## SbSBr (Pnma, #62)
the Wannier-Mott model (on r²SCAN's masses and permittivity) results
Wannier-Mott exciton radius: 9.9 Å
excitonic binding energy EB from the Mott–Wannier model: 0.099 eV

## MoSeS (P-6m2, #187)
the Wannier-Mott model (on r²SCAN's masses and permittivity) results
Wannier-Mott exciton radius: 12.8 Å
excitonic binding energy EB from the Mott–Wannier model: 0.049 eV

## CsSbSCl2 (Cm, #8)
the Wannier-Mott model (on r²SCAN's masses and permittivity) results
Wannier-Mott exciton radius: 27.4 Å
excitonic binding energy EB from the Mott–Wannier model: 0.048 eV